First-principles data

Al3Hf2Ru (space group #166) | DFT-PBEsol | lowest zone-center optical phonon frequency (negative if imaginary) 100.7 cm-1 | phonon-limited basal-plane resistivity at room temperature 59.97 μΩ cm | phonon-limited resistivity along the c axis at room temperature 33.88 μΩ cm | λep 0.583 | 300 K electron mean free path 3.084 nm
H2ILa (space group #166), under +4.5% shear between [11-20] and [1-100] | vdW-DF-C09 | lowest zone-center optical phonon frequency (negative if imaginary) 36.03 cm-1
molybdenum (Mo) (space group #191) | SevenNet-0 (machine-learned potential) | lowest zone-center optical phonon frequency (negative if imaginary) -113.0 cm-1
Mn2OSe (space group #156), pressure: 1 GPa | DFT-PBEsol | lowest zone-center optical phonon frequency (negative if imaginary) 164.1 cm-1
Ag2AuTe4TiTl (space group #111) | MACE-MPA-0 (machine-learned potential) | lowest zone-center optical phonon frequency (negative if imaginary) 17.96 cm-1
Ge2PbSi8Sn (space group #1), ε_biax = +2.4% in the (010) plane | DFT-r2SCAN | lowest zone-center optical phonon frequency (negative if imaginary) 63.48 cm-1
CN3Zr4 (space group #47) | PET-OMat-S (machine-learned potential) | lowest zone-center optical phonon frequency (negative if imaginary) 130.5 cm-1
Al3AsGaSb3 (space group #25) | PET-MAD-S 1.6 (machine-learned potential) | lowest zone-center optical phonon frequency (negative if imaginary) 59.93 cm-1
YNiP2 (space group I-4m2) | DFT-HSE06 | lowest zone-center optical phonon frequency (negative if imaginary) 174.8 cm-1
Ca2Co3Pt (space group #166) | DFT-PBEsol | lowest zone-center optical phonon frequency (negative if imaginary) 112.3 cm-1
lithium fluorosulfonate (LiSO3F) (space group #12), ε_biax = +1.5% in the (001) plane | rVV10 | lowest zone-center optical phonon frequency (negative if imaginary) 21.44 cm-1
Cu2HgSiSSe3 (space group Cm) | DFT-PBEsol | lowest zone-center optical phonon frequency (negative if imaginary) 34.11 cm-1 | onset of the high-absorption region (α ≥ 10/μm) 1.434 eV | power reflection coefficient at 589 nm 30.64 % | real refractive index (589 nm) 3.216 | optical extinction coefficient at a wavelength of 589 nm 0.879 | real refractive index (193 nm) 2.022